{"formula": "osmium tetroxide", "sg": "C2/c, monoclinic", "xc": "r²SCAN", "unit cell volume (Z = 4) [Å³]": 323.8, "volume per atom [Å³]": 16.19}
{"formula": "PbGeO4", "sg": "I41/a", "xc": "r²SCAN", "unit-cell volume [Å³]": 271.2, "number of formula units Z": 4}
{"formula": "C7H6N2O8", "sg": "C2, monoclinic", "xc": "r2SCAN+rVV10", "cell volume V [Å³]": 868.5, "number of formula units Z": 4, "volume per atom [Å³]": 9.440}
{"formula": "KEuAu5Si3", "sg": "P4mm", "xc": "r²SCAN", "unit cell volume [Å³]": 204.6, "number of formula units Z": 1}
{"formula": "Na2O4SiSr", "sg": "I-42m, tetragonal", "xc": "PBEsol", "cell volume V (Z = 2) [Å³]": 208.5}
{"formula": "As3SSc4", "sg": "Cmmm, orthorhombic", "xc": "PBEsol", "cell volume [Å³]": 306.2, "number of formula units Z": 2}
{"formula": "CuPdZn4", "sg": "C2/m, monoclinic", "xc": "PBEsol", "unit cell volume (12 atoms) [Å³]": 159.3}
{"formula": "Ca4Ta2O9", "sg": "P-3c1", "xc": "HSE06", "unit cell volume [Å³]": 404.7, "number of formula units Z": 2}
{"formula": "AlSe", "sg": "Fm-3m", "xc": "LDA", "unit-cell volume [Å³]": 154.3, "number of atoms in the cell": 8}
{"formula": "indium suboxide", "sg": "Pn-3m, cubic", "xc": "PBE+D3(BJ)", "cell volume V [Å³]": 133.2, "number of formula units Z": 2}
{"formula": "CsReON2", "sg": "Pbcm", "xc": "r²SCAN", "unit cell volume (Z = 4) [Å³]": 428.6}
{"formula": "Mg5ZnIn8", "sg": "I-4", "xc": "r²SCAN", "unit cell volume [Å³]": 671.2, "number of formula units Z": 2}